* RbSe in P-62m: r²SCAN cell volume (12 atoms) 472.8 Å³
* MgPH in C2: r²SCAN conventional cell volume 207.5 Å³, number of atoms in the cell 12
* VW<sub>3</sub>S<sub>2</sub>Se<sub>6</sub> in Pm, monoclinic: GFN1-xTB (tight binding) unit cell volume (12 atoms) 209.7 Å³, volume per atom 17.48 Å³
* Mn<sub>3</sub>Fe<sub>4</sub> in R3m, rhombohedral: MEAM (force field) (remark: not the ground state) unit cell volume (hexagonal axes) 253.2 Å³, number of formula units Z 3, volume per atom 12.06 Å³